Computed values

crystal & space group & functional & remark & result \\
\hline
SnIBr & Pnma & r2SCAN+rVV10 & - & magnetic moment per formula unit 0.00 μB \\
BiBe$_{2}$Ni$_{4}$Mn$_{3}$ & P4/nmm & r2SCAN+rVV10 & - & total magnetic moment 0.00 μB/formula unit \\
ullmannite-type PdSbS & - & DFT (PBE) & - & total magnetic moment 0.00 μB per formula unit \\
TlCs$_{3}$PoS & Pmn2$_{1}$ & optB86b-vdW & - & net moment 0.00 μB/formula unit \\
Cd$_{7}$MgO$_{8}$ & P3m1 & r2SCAN meta-GGA & - & net magnetic moment 0.00 μB per formula unit \\
Ta3CN & P63mc & r2SCAN+rVV10 & - & net moment per formula unit 0.00 μB \\
orthorhombic BaGe$_{2}$ & - & r2SCAN+rVV10 & - & magnetic moment 0.00 μB/formula unit \\
TiMnLiBr$_{6}$ & P$\bar{1}$ & r2SCAN+U+rVV10 & the magnetic order is undecided & net moment per formula unit 6.00 μB \\